Simulation summary

[PW91] HfZr2TiSi8 in Amm2, no. 38: unit cell volume = 391.2 Å³, number of atoms in the cell = 24
[PET-OMat-S (machine-learned potential)] TiSi2-type titanium digermanide: unit cell volume = 388.6 Å³, number of formula units Z = 8